DFT results

We ran r2SCAN on KCaCuF6 (space group Imma) and found that its mean Bader basin volume (K) is 20.7 Å³, its mean Bader basin volume (Ca) is 11.7 Å³, its mean Bader basin volume (Cu) is 6.9 Å³ and its mean Bader basin volume (F) is 15.0 Å³.
When MgVO2 (space group R-3m) is calculated with r2SCAN+DMFT at 600 K, the magnetic ions' share of the states at the poorer edge of the gap by DMFT, taken as 0 if there is no gap or a wide band sets it is 91 %.
We ran r2SCAN on TiZn2Al (space group P4/mmm) and found that its field gradient Vzz (Ti) is 0.29 ×10²¹ V/m², its field gradient's asymmetry (Ti) is 0.00, its quadrupole coupling size (Ti) is 1.70 MHz, its highest NQR line (Ti) is 0.365 MHz, its field gradient Vzz (Zn) is 4.39 ×10²¹ V/m² and its field gradient's asymmetry (Zn) is 0.28.
We ran r2SCAN+rVV10 shifted to the HSE06 gap on Na3CeAc2Se6 (space group C2/m) and found that its refractive index at 589 nm (at 37° from c) is 2.10, its refractive index at 589 nm (along b) is 2.20 and its refractive index at 589 nm (at 47° from a) is 2.20.
We ran PBEsol on K2TaSCl5 (space group I4mm) (constrained to the Rb2TaSCl5 lattice) and found that its lowest optical phonon at the zone centre (negative if imaginary) is -40.49 cm⁻¹, its mean electronic relative permittivity is 3.318, its long-wavelength refractive index (mean over directions) is 1.822 and its birefringence (extraordinary less ordinary index) is 0.072.
When BaCuInSe3 (space group Cmcm) (at 300 K) is calculated with r2SCAN+rVV10, the cubic forces at classical thermal displacements percent of harmonic is 27, the four phonon percent of heat carrying phonons scattering is 8 and the tunnelling percent of conductivity is 19.
We ran r2SCAN with HSE06 band edges on Sm on Sr's site in Sr2TaN3 (space group C2/c) (site 8f at 0.23 0.12 0.42, in the growth that favours it most) and found that its formation energy with Fermi level in mid gap is -0.33 eV.
When Au2SbAs (space group R-3m) is calculated with r2SCAN, the absorption of a small sphere in water (400 to 700 nm) is 9.2 μm²/μm³ and the absorption of a small sphere in water (700 to 1350 nm) is 1.5 μm²/μm³.
We ran r2SCAN with HSE06 band edges on a Mg substitutional on Tl (MgTl) in Li5TlO4 (space group P4_2/nmc) (under the most favorable growth conditions for the defect) and found that its formation energy with Fermi level in mid gap is 1.41 eV.
When ThBrCl3 (space group Cmcm) is calculated with HSE06, the calculated band gap is 4.22 eV.
We ran r2SCAN on ZrSi2-type HfSi2 and found that its ratio of the second-greatest to the greatest of the three principal plasma energies is 0.92, its share of sunlight that a flat surface absorbs is 46 %, its transmittance of daylight through a film 10 nm thick is 18 %, its plasmonic quality −ε1/ε2 at 633 nm is 0.00, its reflectance at 633 nm is 53 % and its contrast of the reflectance between polarisations at 633 nm is 3 points.
When La2ScPt4Ga3 (space group P-4m2) is calculated with r2SCAN, the mean Bader basin volume (La) is 21.5 Å³, the mean Bader basin volume (Sc) is 11.2 Å³, the mean Bader basin volume (Pt) is 25.2 Å³ and the mean Bader basin volume (Ga) is 15.2 Å³.